Computed values

DFT-r2SCAN gives SrRhGa3 [#107] a Sr 4d contribution to N(EF) in states per eV per Sr atom of 0.45, a Rh 4d contribution to N(EF) in states per eV per Rh atom of 0.66, a Ga 4s contribution to N(EF) in states per eV per Ga atom of 0.051 and a Ga 4p contribution to N(EF) in states per eV per Ga atom of 0.42.

DFT-r2SCAN gives La2Co3CuGe4 [#115] a La 5d contribution to N(EF) in states per eV per La atom of 0.60, a La 4f contribution to N(EF) in states per eV per La atom of 0.088, a Co 3d contribution to N(EF) in states per eV per Co atom of 1.06, a Cu 3d contribution to N(EF) in states per eV per Cu atom of 0.089, a Ge 4s contribution to N(EF) in states per eV per Ge atom of 0.024 and a Ge 4p contribution to N(EF) in states per eV per Ge atom of 0.34.

DFT-r2SCAN predicts that ZrTiCo2 [#63] has a Zr 4d contribution to N(EF) in states per eV per Zr atom of 0.63, a Ti 3d contribution to N(EF) in states per eV per Ti atom of 0.76 and a Co 3d contribution to N(EF) in states per eV per Co atom of 0.19.

DFT-r2SCAN gives Rh6CuAl5 [#65] a Rh 4d contribution to N(EF) in states per eV per Rh atom of 0.33, a Cu 3d contribution to N(EF) in states per eV per Cu atom of 0.24 and an Al 3p contribution to N(EF) in states per eV per Al atom of 0.092.